Computed values

| formula | symmetry | functional | volume [Å³/atom] |
|---|---|---|---|
| zirconium copper phosphide (ZrCu₄P₃) | R-3m, no. 166 | r²SCAN | 15 |